orthorhombic Co2Ni3Pt3 [No. 47]
functional: DFT-r2SCAN
net moment: 1.0 μB per atom

Rb2Al2SiGe [Amm2]
functional: r2SCAN-L
computed band gap: 0.4 eV

trigonal RbAgPtF6 [No. 149]
functional: DFT-r2SCAN
elastic constant (C11): 44.8 GPa
elastic constant (C12): 35.3 GPa
elastic constant (C13): 17.2 GPa
elastic constant (C33): 19.2 GPa
elastic constant (C44): 11.4 GPa
elastic constant (C15): -3.4 GPa

trigonal K3Li2ScF9 [No. 164]
functional: DFT-r2SCAN
net moment: 0.1 μB per atom

monoclinic Mn2Au2Te [No. 11]
functional: r2SCAN+rVV10
remark: the magnetic order is undecided
net moment: 0.4 μB per atom

tetragonal TiTaNiGa5 [No. 123]
functional: TM
net moment: 0.1 μB per atom

Sc2Ru3Pt [R-3m]
functional: DFT-HSE06
density of states within about 0.2 eV of the Fermi level: 0.401 states/eV per atom
shear modulus (Hill average): 73.58 GPa
Young's modulus (Hill average): 197.1 GPa
elastic constant C11: 316.6 GPa
elastic constant C12: 209.3 GPa
elastic constant C13: 119.2 GPa

amorphous SiAlLaOxNy (Si:Al:La = 59:28:13, O:N = 74:26)
functional: DFT-r2SCAN
remark: a learned potential made the glass
static dielectric constant: 9.293

monoclinic BaV(AsO4)2 [No. 12]
functional: DFT-HSE06
computed least direct gap: 3.15 eV

tetragonal SrRu2B2 [No. 139]
functional: DFT-r2SCAN
nearest neighbours (Ru–B): 2.09 Å
nearest neighbours (Sr–B): 3.20 Å

orthorhombic Sr2MgGa3 [No. 69]
functional: DFT-r2SCAN
field gradient Vzz (Mg): 3.14 ×10²¹ V/m²
field gradient's asymmetry (Mg): 0.05
quadrupole coupling size (Mg): 15.1 MHz
highest NQR line (Mg): 4.53 MHz

orthorhombic NbNiZn [No. 51]
functional: DFT-r2SCAN
resistivity times mean free path along worst axis: 56.0 ×10⁻¹⁶ Ω m²

monoclinic sodium tetrafluoroaluminate [No. 14]
functional: DFT-r2SCAN
hole mass (at 12° from c): 2.0 m_e
hole mass (along b): 8.2 m_e
hole mass (at 12° from the normal to the bc plane): 22 m_e

Sr2Rh2Cu [Immm]
functional: DFT-r2SCAN
elastic constant (C11): 118 GPa
elastic constant (C12): 72.0 GPa
elastic constant (C13): 29.0 GPa
elastic constant (C22): 145 GPa
elastic constant (C23): 45.9 GPa
elastic constant (C33): 101 GPa

orthorhombic Al2HfO5 [No. 63], (0 1 0)-oriented surface, outermost layer 2 O, subsurface 2 Al, from the bulk band edges
functional: DFT-HSE06
surface ionization energy: 9.4 eV

monoclinic Y5SiSe5 [No. 12]
functional: r2SCAN+rVV10
states at the Fermi level: 0.20 per eV per atom